{"compound": "titanium monosilicide", "space_group": "No. 65", "method": "DFT-r2SCAN", "unit cell volume [Å³]": 57.61, "number of atoms in the cell": 4}
{"compound": "ZnInGaSeS2Te", "space_group": "No. 1", "method": "WC", "unit cell volume [Å³]": 178.9, "number of atoms in the cell": 7, "volume per atom [Å³]": 25.56}
{"compound": "Pd3Ga", "space_group": "No. 194", "method": "r2SCAN+rVV10", "unit cell volume (8 atoms) [Å³]": 115.9, "volume per atom [Å³]": 14.49}
{"compound": "LuGeS", "space_group": "No. 129", "method": "DFT-HSE06", "unit cell volume (Z = 2) [Å³]": 119.2}